{"compound": "dicesium lithium hexacyanochromate(III) (Cs2LiCr(CN)6)", "space_group": "P2_1/c", "method": "DFT (r2SCAN)", "electrons per atom (filled shells, N 2p)": 3.6, "band centre from the valence band top (filled shells, N 2p) [eV]": -2.35}
{"compound": "Ti3Sn", "space_group": "Pm-3m", "system": "uniaxial [111] strain of +0.5%", "method": "WC", "density of states within about 0.2 eV of the Fermi level [states/eV per atom]": 1.502}
{"compound": "La2CoCuZn", "space_group": "P2_1/m", "method": "DFT (r2SCAN)", "interband ε2 (0.5 eV)": 102, "interband ε2 (0.75 eV)": 58, "interband ε2 (1 eV)": 43, "interband ε2 (1.25 eV)": 35, "interband ε2 (1.5 eV)": 29, "interband ε2 (2 eV)": 23}
{"compound": "Y3Ni3Si", "space_group": "C2/m", "method": "DFT (r2SCAN)", "states at the Fermi level [per eV per atom]": 0.75}
{"compound": "BaMgCu2Si2", "space_group": "P-3m1", "method": "DFT (r2SCAN)", "formation energy [eV/atom]": -0.3}
{"compound": "Ti3AuIn2", "space_group": "P4/mmm", "system": "+3% (001) biaxial strain, out-of-plane dimension fixed", "method": "WC", "calculated band gap [eV]": 0.0}
{"compound": "Ag3CdF6", "space_group": "P2_1/c", "method": "DFT (r2SCAN)", "energy above hull [meV/atom]": 37, "cohesive energy [eV/atom]": 3.07, "density [g/cm³]": 6.19}
{"compound": "amorphous HfAl2O5", "system": "Ga on Al's site, mean over sites, Fermi level at the valence band's top, against α-Ga and fcc Al", "method": "DFT (r2SCAN)", "remark": "the same calculation in HSE06 failed its lab check; a learned potential made the glass", "formation energy (charge +1) [eV]": 2.89, "formation energy (charge 0) [eV]": 3.00, "formation energy (charge -1) [eV]": 7.55, "formation energy (charge -2) [eV]": 11.12}
{"compound": "Ca5Mg19Si12", "space_group": "P-62m", "method": "DFT (r2SCAN)", "states at the Fermi level [per eV per atom]": 0.092}
{"compound": "SrCaZn", "space_group": "P4/nmm", "method": "DFT (r2SCAN)", "interband ε2 (0.5 eV)": 59, "interband ε2 (0.75 eV)": 28, "interband ε2 (1 eV)": 18, "interband ε2 (1.25 eV)": 17, "interband ε2 (1.5 eV)": 16, "interband ε2 (2 eV)": 6.2}
{"compound": "Sr2Au3Sn4Ge", "space_group": "P-4m2", "method": "DFT (r2SCAN)", "volume [Å³/atom]": 25}
{"compound": "PbPdSi(P2O7)2", "space_group": "P2_1/m", "method": "DFT (r2SCAN)", "field gradient Vzz (Pb) [×10²¹ V/m²]": -17.6, "field gradient's asymmetry (Pb)": 0.71, "field gradient Vzz (Si) [×10²¹ V/m²]": 1.10, "field gradient's asymmetry (Si)": 0.16}
{"compound": "MgIrGa", "space_group": "I4mm", "system": "(001) biaxial strain, ε = +1%", "method": "PET-OMat-S (machine-learned potential)", "lowest optical phonon at the zone centre (negative if imaginary) [cm⁻¹]": 152.7}
{"compound": "BaWSiN4", "space_group": "P6_3", "system": "temperature: 300", "method": "DFT (r2SCAN)", "lattice thermal conductivity in r2SCAN at 300 K in the best direction [W/(m K)]": 2.90, "mean lattice thermal conductivity with one isotope of each element at 300 K by the Boltzmann equation in r2SCAN [W/(m K)]": 1.76, "share of the heat-carrying phonons' scattering that is by four-phonon collisions at 300 K by the Boltzmann equation in r2SCAN [%]": 22.7, "free path beyond which half of the heat is carried at 300 K by the Boltzmann equation in r2SCAN [nm]": 2.0, "lattice thermal conductivity along a at 300 K by the Boltzmann equation in r2SCAN [W/(m K)]": 1.18, "lattice thermal conductivity along b at 300 K by the Boltzmann equation in r2SCAN [W/(m K)]": 1.18}
{"compound": "Cm5O4(SeO3)2Br3", "space_group": "C2/m", "method": "DFT (r2SCAN)", "energy above hull [meV/atom]": 0.0, "cohesive energy [eV/atom]": 5.40, "density [g/cm³]": 8.26, "net moment [μB per formula unit]": 0.00, "formation energy with spin-orbit coupling [eV/atom]": -2.560}
{"compound": "CdTe/Zn0.125Cd0.25Mg0.625Te heterojunction on CdTe(001)", "method": "HSE06 + SOC", "electron barrier from the first layer into the second [eV]": 0.606, "hole barrier from the first layer into the second [eV]": 0.371, "calculated first layer's gap [eV]": 1.27, "calculated second layer's gap [eV]": 2.24}
{"compound": "CuCd2GaS4", "space_group": "Pmn2_1", "method": "DFT (PBEsol)", "remark": "doubtful", "extinction coefficient at 589 nm": 0.293}
{"compound": "BaPb2F5I", "space_group": "P4/nmm", "system": "Al replacing Pb (4-fold site), substituted fraction x = 1/8", "method": "DFT (r2SCAN)", "calculated widest gap near the Fermi level [eV]": 3.040, "calculated gap between filled and empty levels [eV]": 0.000}
{"compound": "ZnCrSF5", "space_group": "P1", "method": "r²SCAN+U shifted to the HSE06 gap", "calculated onset above band gap [eV]": 0.11, "onset of direct absorption at 10 per μm [eV]": 3.53, "direct absorption at 589 nm [per μm]": 0.00, "efficiency of an ideal solar cell 0.5 μm thick by direct absorption [%]": 2.8}
{"compound": "Pd4Te3SeI8", "space_group": "Cm", "method": "MACE-MPA-0+D3(BJ) (machine-learned potential)", "formation energy [eV/atom]": -0.5}
{"compound": "Al3B4N4P3", "space_group": "Imm2", "method": "OFR2", "remark": "doubtful", "density of states within about 0.4 eV of the Fermi level [states/eV per atom]": 0.135}
{"compound": "Ba4SbBiO", "space_group": "I4mm", "method": "DFT (PBEsol)", "calculated band gap [eV]": 0.5}
{"compound": "BaGeSe3", "space_group": "P21/c", "method": "hybrid DFT (HSE06)", "calculated least direct gap [eV]": 2.61, "calculated band gap with spin-orbit coupling [eV]": 2.50}
{"compound": "Rb3Np2VS6", "space_group": "C2/m", "method": "r²SCAN+rVV10", "site moments (Np) [μB]": 3.41, "site moments (V) [μB]": 2.35}
{"compound": "CaYMg2", "space_group": "P4/mmm", "method": "DFT (r2SCAN)", "reflectance (450 nm) [%]": 51, "reflectance (550 nm) [%]": 49, "reflectance (633 nm) [%]": 51, "reflectance (650 nm) [%]": 53}
{"compound": "C5H10Ag2N4S2", "space_group": "P2/c", "method": "r²SCAN+rVV10", "density [g/cm³]": 2.59}
{"compound": "cubic LiCl (100)/orthorhombic Si2CN4 (100) interface", "method": "r²SCAN+rVV10 with HSE06 band edges", "valence offset (film less substrate) [eV]": -1.32, "conduction offset (film less substrate) [eV]": 0.808}
{"compound": "amorphous C44B35Si21 at 2.629 g/cm³", "method": "r²SCAN+rVV10", "remark": "a learned potential made the glass", "mean Born charge (B) [e]": 1.43, "mean Born charge (C) [e]": -2.43, "mean Born charge (Si) [e]": 2.71}
{"compound": "Sr2Pd2In", "space_group": "Immm", "method": "DFT (r2SCAN)", "site moments (Pd) [μB]": 0.04, "site moments (In) [μB]": 0.04}
{"compound": "Hf3Ti3CoTe2", "space_group": "P-62m", "method": "DFT (r2SCAN)", "quadrupole coupling size (Ti) [MHz]": 28.9, "highest NQR line (Ti) [MHz]": 5.68, "field gradient Vzz (Co) [×10²¹ V/m²]": 6.40, "field gradient's asymmetry (Co)": 0.00, "quadrupole coupling size (Co) [MHz]": 65.0, "highest NQR line (Co) [MHz]": 13.9}
{"compound": "Bi2Te3 monolayer contacted by NiSi2 (111)", "method": "r²SCAN+rVV10", "unrelaxed work of separation [J/m²]": 0.451, "spacing [Å]": 2.721, "work function of the contact [eV]": 4.643, "change of vacuum level on adding the sheet [eV]": -0.253}
{"compound": "lanthanum niobate (LaNbO4)", "space_group": "I4_1/amd", "method": "DFT (r2SCAN)", "energy above hull [meV/atom]": 77, "cohesive energy [eV/atom]": 6.97, "density [g/cm³]": 4.96, "lab value": "LaNbO4 (monoclinic, C2/c): density 5.906 g/cm³ (powder, X-ray density, XRD unit cell)"}